Compound  Space group  Case  Theory  Remark  Result  experiment
NaI  Fm-3m  on the r2SCAN+rVV10 structure  r2SCAN+rVV10 with independent particles and HSE06's gap, where absorption reaches 1 per μm  -  calculated optical bandgap 4.80 eV  band gap = 5.9 eV
Mg2V3O8  C2/m  -  r2SCAN+U  -  E_above_hull 51 meV/atom; theoretical density 4.01 g cm⁻³  -
C17H12I2N2O2  C2  -  r2SCAN+rVV10  -  average Bader charge of C 0.23 e; average Bader charge of H 0.08 e; average Bader charge of O -1.21 e; average Bader charge of N -1.31 e; average Bader charge of I 0.09 e  -
ordered LaBiO2I1.5Br0.5  I4mm  -  vdW-DF-C09  doubtful: it includes the strain energy of another functional's geometry  formation enthalpy -2.3 eV per atom  -
TiCoB2  P21/c  -  PET-OMat-S (machine-learned potential)  -  K0 216 GPa  -
Pd3AuBi  P21/m  -  r²SCAN  -  n(Bi 6p) per atom summed over filled states 3.1; normalized first moment of the occupied Bi 6p projected density of states about EF -4.19 eV  -
Al6MgO10  Cm  -  HSE  -  calculated SOC-corrected band gap 3.84 eV  -
CaLaPt2Zn2  P-3m1  -  r²SCAN  -  formation enthalpy -0.9 eV per atom  -
AuGd3O6  P-1  600 K  r²SCAN  -  upper cut-off frequency enclosing 50% of the integrated spectral thermal conductivity κ(ω) for 100 nm grains 66 cm^-1; upper cut-off frequency enclosing 90% of the integrated spectral thermal conductivity κ(ω) for 100 nm grains 306 cm^-1  -
AlY2Zr  Imm2  -  r²SCAN  -  principal component of the electric field gradient at the zirconium site 8.64 ×10²¹ V/m²; EFG asymmetry parameter η at the Zr site 0.43; Zr NQCC (absolute value) 36.8 MHz; highest ν_NQR(Zr) 10.7 MHz; principal component of the electric field gradient at the aluminum site -0.46 ×10²¹ V/m²; EFG asymmetry parameter η at the Al site 0.41  -
BeCd2SeTe2  Imm2  -  HSE  -  calculated band-gap energy 1.7 eV  -
Ca6FGa2N  Fm-3m  -  r²SCAN  -  Drude plasma frequency 3.47 eV; root-mean-square Fermi velocity 3.88 ×10⁵ m/s; ρ0 × λ 19.1 ×10⁻¹⁶ Ω m²; degree of spin polarization of the current -17 %  -
SbSe4V  C2/m  -  r2SCAN+rVV10  -  shear modulus μ 21.0 GPa; Young's modulus 52.6 GPa; lateral contraction ratio ν 0.25; theoretical density 5.55 g cm⁻³; bulk modulus of elasticity 27.4 GPa; A^U 5.3  -
Cs4H10Mg3  Cmce  positive charge carriers (holes)  HSE06+SOC  -  maximum power factor per unit relaxation time (PF/τ) at 300 K 14 ×10¹⁰ W/(m K² s); maximum power factor per unit relaxation time (PF/τ) at 600 K 22 ×10¹⁰ W/(m K² s); maximum power factor per unit relaxation time (PF/τ) at 900 K 26 ×10¹⁰ W/(m K² s)  -
CaIn3Ir  Pnma  -  r²SCAN  -  average atomic basin volume of calcium from Bader analysis 15.6 Å³; average atomic basin volume of iridium from Bader analysis 26.0 Å³; average atomic basin volume of indium from Bader analysis 25.3 Å³  -
AlGaN2(000-1)–Ta2AlC interface  -  -  r2SCAN with HSE06 band edges  this method failed its lab check  n-type SBH 1.87 eV; p-type SBH 2.31 eV  -